First-principles data

monolayer ZrSe3 on TaN(100) | r²SCAN+rVV10 (remark: the sheet didn't stay whole) | spacing: 2.558 Å | work function of the contact: 3.079 eV | change of vacuum level on adding the sheet: 2.268 eV
Ba2AgTaO6 [Fm-3m], at 300 K | DFT (r2SCAN) | frequency below which heat is carried in 100 nm grains (50%): 90 cm-1 | frequency below which heat is carried in 100 nm grains (90%): 263 cm-1
ZrCrP [I4/mmm, no. 139] | DFT (r2SCAN) | magnetic moment: 0.0 μB/atom
La2ZnGa2 [C2/m, no. 12] | DFT (r2SCAN) | elastic constant (C11): 79.6 GPa | elastic constant (C12): 45.9 GPa | elastic constant (C13): 34.4 GPa | elastic constant (C22): 111 GPa | elastic constant (C23): 29.3 GPa | elastic constant (C33): 102 GPa
CaTi(PO4)2 [C2/m, no. 12] | DFT (r2SCAN) | elastic constant (C11): 131 GPa | elastic constant (C12): 63.3 GPa | elastic constant (C13): 32.3 GPa | elastic constant (C22): 258 GPa | elastic constant (C23): 60.1 GPa | elastic constant (C33): 121 GPa
MgZr4 [I4/m, no. 87] | DFT (r2SCAN) | computed band gap: 0.0 eV
LuScB2O6 [R-3, no. 148], uniaxial strain ε = -1% along [0001] | DFT-PBEsol | lowest optical phonon at the zone centre (negative if imaginary): 125.2 cm⁻¹
(011) NaSrSbO4 surface [P21/c, no. 14] | DFT (r2SCAN) | surface energy: 0.8 J/m2
Ba2AuP [R-3m] | hybrid DFT (HSE06) | lowest optical phonon at the zone centre (negative if imaginary): 46.57 cm⁻¹
La2Pd2Pt4Si [I4/mmm, no. 139] | DFT (r2SCAN) | interband ε2 (3 eV): 13 | interband ε2 (5 eV): 8.8
CsBF4 [Pnma, no. 62] | DFT (r2SCAN) | mean phonon frequency (Cs): 59 cm-1 | mean phonon frequency (B): 904 cm-1 | mean phonon frequency (F): 332 cm-1
melt-quenched amorphous Ge–Sb–Te–Se (12 at.% Ge, 19 at.% Sb, 28 at.% Te and 41 at.% Se) | r²SCAN+rVV10 (remark: a learned potential made the glass; this method failed its lab check; its conductivities tend to be low) | Allen-Feldman thermal conductivity (100 K): 0.123 W/(m K) | Allen-Feldman thermal conductivity (150 K): 0.129 W/(m K) | Allen-Feldman thermal conductivity (200 K): 0.131 W/(m K) | Allen-Feldman thermal conductivity (250 K): 0.132 W/(m K) | Allen-Feldman thermal conductivity (400 K): 0.133 W/(m K) | Allen-Feldman thermal conductivity (500 K): 0.133 W/(m K)